Computed values

RuCoSr3O6 (C2/c, #15) by r2SCAN+U → splitting between the top valence band and the next same-spin band 0.00 eV
CuLa2N2 (I4/mmm, #139) by r²SCAN → shear modulus 60.2 GPa, modulus of elasticity 153 GPa, ν 0.27, crystal density 7.06 g cm⁻³, bulk modulus under hydrostatic loading 111 GPa, universal anisotropy index A^U 0.29
CrNa6Cl8 (I4/mmm, #139) by r2SCAN+U → average electron effective mass 5.40 m₀
X1-La2SiO5 by HSE → calculated electronic band gap 6.08 eV [measured: optical gap 4.94 eV (undoped, indirect Tauc plot, diffuse reflectance)]
ordered In0.75Al0.25As (P-43m, #215), As antisite on the In site by r2SCAN+rVV10 with HSE06 band edges → number of unpaired electrons per defect of charge +2 0.00, number of unpaired electrons per defect of charge +1 1, number of unpaired electrons per defect of charge 0 0.00
ordered Al0.75In0.25N (Pm-3m, #221) by HSE → calculated lowest direct bandgap 4.538 eV, median of the optical transition energies 9.342 eV
Nb2CrCo3 (R-3m) by r²SCAN → worst-axis resistivity scaling figure of merit ρ_0 × λ 25.2 ×10⁻¹⁶ Ω m²
Ce2BaSe3 (P-3m1, #164) by optB86b-vdW → E_f -1.88 eV per atom